Computed values

Within r2SCAN meta-GGA, Hf3TaB4 (Pm) is found to have a states at the Fermi level per eV per atom of its element (Hf 5d) of 0.55, a states at the Fermi level per eV per atom of its element (Ta 5d) of 0.64 and a states at the Fermi level per eV per atom of its element (B 2p) of 0.083. MgAg2Zn (No. 225) was studied in r2SCAN meta-GGA, where its absorption of a small sphere in water (400 to 700 nm) equals 21 μm²/μm³ and its absorption of a small sphere in water (700 to 1350 nm) equals 0.62 μm²/μm³. ZnCuMo2O8 (No. 2) (at 8 GPa) was studied in PBEsol+DMFT, where its largest lasting moment of a d shell in the paramagnet equals 0.814 μB and its largest instantaneous moment of a d shell equals 0.932 μB. Within r2SCAN meta-GGA, Y2CoPtSi4 (Amm2) is found to have a states at the Fermi level per eV per atom of its element (Y 4d) of 0.52, a states at the Fermi level per eV per atom of its element (Co 3d) of 0.64, a states at the Fermi level per eV per atom of its element (Pt 5d) of 0.17 and a states at the Fermi level per eV per atom of its element (Si 3p) of 0.23. Ba7Hf(BO3)6 (R-3) was studied in r2SCAN meta-GGA, where its field gradient Vzz (Hf) equals 6.30 ×10²¹ V/m², its field gradient's asymmetry (Hf) equals 0.00, its quadrupole coupling size (Hf) equals 514 MHz, its highest NQR line (Hf) equals 110 MHz, its field gradient Vzz (B) equals 2.58 ×10²¹ V/m² and its field gradient's asymmetry (B) equals 0.37. Within r2SCAN+rVV10 shifted to the HSE06 gap, Rb2DyErSe4 (No. 10) is found to have a refractive index at long wavelengths of 2.27, an electronic permittivity of 5.15, a refractive index at 589 nm of 2.41, a birefringence at long wavelengths of 0.103, a birefringence at 589 nm of 0.143 and an onset of direct absorption at 1 per μm of 3.50 eV. Pm-3n Nb3Au(100) on P4/nmm WO3(001) was studied in r2SCAN+rVV10, where its shortest distance across equals 2.09 Å and its interface dipole equals -1.52 eV. Within r2SCAN meta-GGA, RbCuF3 (I4/mcm) is found to have a shear modulus of 29.1 GPa, a Young's modulus of 73.2 GPa, a Poisson ratio of 0.26, a density of 4.82 g/cm³, a hydrostatic bulk modulus of 46.5 GPa and a universal anisotropy index of 0.58. Within r2SCAN+rVV10, 1L-GeSe on a Cu(110) electrode (remark: the sheet didn't stay whole) is found to have a unrelaxed work of separation of 1.901 J/m², a spacing of 2.013 Å and a work function of the contact of 4.496 eV. Within r2SCAN+rVV10, the BaF2(111) [Fm-3m]/BaSiO3(001) [P2_12_12_1] interface is found to have a work of separation of 0.476 J/m², a shortest distance across of 2.60 Å and an interface dipole of 0.534 eV. Within r2SCAN0, Ca2Ta2O7 (C2) is found to have a calculated least direct gap of 6.19 eV. Within r2SCAN+rVV10, Fr2AuBr (No. 166) is found to have a mean electron mass of 0.38 m_e. Within r2SCAN meta-GGA, CdAl4O7 (No. 15) is found to have a depth of the self-trapped hole's level of 2.39 eV and a hole self-trapping energy of 0.89 eV. Within r2SCAN meta-GGA, CsRhMo2O8 (No. 12) is found to have an energy above hull of 0.0 meV/atom, a cohesive energy of 5.27 eV/atom and a density of 4.18 g/cm³. Within r2SCAN meta-GGA, AgScSeS (Cm) is found to have a nearest neighbours (Sc–S) of 2.59 Å, a nearest neighbours (Ag–S) of 2.66 Å and a nearest neighbours (Sc–Se) of 2.71 Å. Hf3VSe7Te (P3m1) was studied in PBEsol+DMFT, where its largest lasting moment of a d shell in the paramagnet equals 1.199 μB, its largest instantaneous moment of a d shell equals 2.131 μB and its mass enhancement of the quasiparticles equals 2.202.